DFT results

compound & symmetry & theory & result \\
\hline
HgAg2GeSe4 & I-4, tetragonal & r²SCAN & volume of the unit cell (16 atoms) 426.2 Å³ \\
CsNaTiO3 & Cmcm & HSE & cell volume (24 atoms) 383.3 Å³ \\
KCrTi3O8 & Cm & r²SCAN & cell volume (Z = 2) 299.8 Å³ \\
Nb2BaO6 & C2/m, monoclinic & HSE & volume of the unit cell 281.5 Å³; number of atoms in the cell 18; volume per atom 15.64 Å³ \\
ordered Si0.5Ge0.5 & P-3m1, trigonal & SCAN & unit cell volume 85.14 Å³; number of atoms in the cell 4; volume per atom 21.29 Å³ \\
ZnRuTi2 & P4/mmm, tetragonal & HSE & unit-cell volume (Z = 1) 59.08 Å³ \\
Sn4Cd2SeS5 & Amm2, orthorhombic & r2SCAN+rVV10 & cell volume V 568.6 Å³; number of formula units Z 2; volume per atom 23.69 Å³ \\
WTi5C3 & P3m1, trigonal & HSE & unit-cell volume 115.1 Å³; number of formula units Z 1 \\